formula & symmetry & theory & distance to the convex hull [meV per atom] & energy of cohesion [eV/atom] & DOS at the Fermi level [per eV per atom] & band value of the electronic specific heat coefficient [mJ/(mol K²)] & density [g cm⁻³] & formation energy per atom including spin-orbit coupling [eV/atom] \\
\hline
Bi$_{3}$Sb & Pmm2, no. 25 & r2SCAN+rVV10 & 13 & 2.60 & 0.07 & 0.72 & 9.06 & 0.020 \\
Ti$_{5}$CrIr$_{4}$ & P4/mmm, no. 123 & r²SCAN & 84 & 6.28 & 0.87 & 20.4 & 11.99 & -0.733 \\